Simulation summary

Ca2Au3Al4Sn (space group P-4m2, No. 115) was studied in DFT (r2SCAN), where its energy above hull equals 58 meV/atom, its cohesive energy equals 3.80 eV/atom, its states at Fermi level equals 0.38 per eV per atom, its unenhanced Sommerfeld coefficient equals 9.1 mJ/(mol K²), its density equals 7.15 g/cm³ and its formation energy with spin-orbit coupling equals -0.619 eV/atom.

Within DFT (PBEsol), AgCu2Ga (space group P-6m2, No. 187) is found to have an entropy at 298.15 K of 152.16 J/(mol K).

Within DFT (r2SCAN), Sm3Ni6Ga2 (space group Im-3m) is found to have an energy above hull of 1 meV/atom, a states at Fermi level of 0.72 per eV per atom, an unenhanced Sommerfeld coefficient of 18.6 mJ/(mol K²) and a density of 8.81 g/cm³.

Ca4ScPd5 (space group P4/mmm, No. 123) was studied in DFT (r2SCAN), where its energy above hull equals 12 meV/atom, its cohesive energy equals 4.00 eV/atom, its states at Fermi level equals 0.41 per eV per atom, its unenhanced Sommerfeld coefficient equals 9.8 mJ/(mol K²) and its density equals 5.90 g/cm³.

Within DFT (r2SCAN), LaY3Al2 (space group Pmc21, No. 26) is found to have an energy above hull of 26 meV/atom, a cohesive energy of 4.22 eV/atom, a states at Fermi level of 0.84 per eV per atom, an unenhanced Sommerfeld coefficient of 11.88 mJ/(mol K²) and a density of 4.58 g/cm³.

Within DFT (r2SCAN), Cr2FeIr6 (space group Fmmm, No. 69) is found to have an energy above hull of 81 meV/atom, a cohesive energy of 6.20 eV/atom, a states at Fermi level of 0.73 per eV per atom, an unenhanced Sommerfeld coefficient of 15.48 mJ/(mol K²), a density of 17.78 g/cm³ and a formation energy with spin-orbit coupling of -0.160 eV/atom.

Ti2NbZn (space group P4/mmm, No. 123) was studied in DFT (r2SCAN), where its energy above hull equals 25 meV/atom, its cohesive energy equals 4.43 eV/atom, its states at Fermi level equals 0.76 per eV per atom, its unenhanced Sommerfeld coefficient equals 7.16 mJ/(mol K²) and its density equals 6.28 g/cm³.

PdGeIrO6 (space group P-31c, No. 163) was studied in DFT (r2SCAN), where its energy above hull equals 114 meV/atom, its cohesive energy equals 4.54 eV/atom, its states at Fermi level equals 0.29 per eV per atom, its unenhanced Sommerfeld coefficient equals 6.12 mJ/(mol K²), its density equals 8.33 g/cm³ and its formation energy with spin-orbit coupling equals -0.984 eV/atom.